Calculations on As₂BaBi in C2/m with DFT-r2SCAN yield a mass per unit volume of 6.58 g/cm3, an energy relative to the most stable decomposition products of 32 meV/atom, a cohesive energy of the solid of 3.22 eV atom⁻¹ and a density of states at the Fermi level of 0.10 per eV per atom.
Calculations on K2CdGe2F12 in P-4 with DFT-r2SCAN yield a mass per unit volume of 3.54 g/cm3 and a cohesive energy of the solid of 4.04 eV atom⁻¹.
With r²SCAN+rVV10, we obtain for SbPoCl in P63mc a mass per unit volume of 6.38 g/cm3, an energy relative to the most stable decomposition products of -9 meV/atom and a cohesive energy of the solid of 2.70 eV atom⁻¹.
Calculations on Ge₆Ir₇Lu₄ in Im-3m with DFT-PBE yield a mass per unit volume of 14.25 g/cm3, an energy relative to the most stable decomposition products of -123 meV/atom, a cohesive energy of the solid of 6.16 eV atom⁻¹ and a density of states at the Fermi level of 0.33 per eV per atom.
With r²SCAN+U, we obtain for VO2 in Pmn21 a mass per unit volume of 4.65 g/cm3 and an energy relative to the most stable decomposition products of -11 meV/atom. Measurements on VO2 (monoclinic, P21/c) find a density of 4.65 g/cm³ (X-ray density).
With DFT-r2SCAN, we obtain for rhodplumsite (Pb₂Rh₃S₂) a mass per unit volume of 9.82 g/cm3, an energy relative to the most stable decomposition products of -57 meV/atom, a cohesive energy of the solid of 4.45 eV atom⁻¹ and a density of states at the Fermi level of 0.50 per eV per atom. Experiment gives Pb2Rh3S2 (R-3m) a density of 9.85 g/cm³ (rhodplumsite).
Calculations on BiTh in Pm-3m with DFT-r2SCAN yield a mass per unit volume of 11.85 g/cm3, an energy relative to the most stable decomposition products of 87 meV/atom, a cohesive energy of the solid of 4.77 eV atom⁻¹ and a density of states at the Fermi level of 0.52 per eV per atom.
With r²SCAN+rVV10, we obtain for 1T-tin(IV) selenide in P-3m1 a mass per unit volume of 5.82 g/cm3 and a cohesive energy of the solid of 3.40 eV atom⁻¹. In experiments on SnSe2 (P-3m1), the density is 6.01 g/cm³ (trigonal) and the cohesive energy is 3.03 eV per atom (heats of formation).
With r²SCAN+rVV10, we obtain for Ba₂Be₃ClN₃ in P321 a mass per unit volume of 3.65 g/cm3, an energy relative to the most stable decomposition products of 275 meV/atom and a cohesive energy of the solid of 4.76 eV atom⁻¹.
Calculations on P₂Re in Pnnm (spin-restricted) with DFT-PBE yield a mass per unit volume of 8.93 g/cm3, a cohesive energy of the solid of 5.25 eV atom⁻¹ and a density of states at the Fermi level of 0.45 per eV per atom. In the lab, P2Re (phase not stated) shows a density of 8.33 g/cm³.
Calculations on cobalt metaborate in C2/c with r²SCAN+U yield a mass per unit volume of 4.35 g/cm3 and an energy relative to the most stable decomposition products of 47 meV/atom.
Calculations on yttrium pyrogermanate in C2/m with DFT-r2SCAN yield a mass per unit volume of 4.66 g/cm3, an energy relative to the most stable decomposition products of 23 meV/atom and a cohesive energy of the solid of 6.09 eV atom⁻¹.
Calculations on K2BaS2 in P-3m1 with DFT-r2SCAN yield a mass per unit volume of 2.83 g/cm3, an energy relative to the most stable decomposition products of 50 meV/atom and a cohesive energy of the solid of 3.61 eV atom⁻¹.
With r²SCAN+U+rVV10, we obtain for CaCoO₆Si₂ in C2/c a mass per unit volume of 3.79 g/cm3 and an energy relative to the most stable decomposition products of -19 meV/atom.
Calculations on K₄O₃Rb₂ in P-3m1 with DFT-r2SCAN yield a mass per unit volume of 3.02 g/cm3, an energy relative to the most stable decomposition products of 3 meV/atom and a cohesive energy of the solid of 2.62 eV atom⁻¹.
With r²SCAN+rVV10, we obtain for zirconium monoiodide in R-3m a mass per unit volume of 6.19 g/cm3, an energy relative to the most stable decomposition products of 42 meV/atom, a cohesive energy of the solid of 4.46 eV atom⁻¹ and a density of states at the Fermi level of 0.19 per eV per atom.